Task: estimate the r²SCAN+U shifted to the HSE06 gap result for BaVMoO6 [C2].
Answer: refractive index at 589 nm (at 19° from c) 2.06, refractive index at 589 nm (along b) 2.40 and refractive index at 589 nm (at 21° from a) 2.40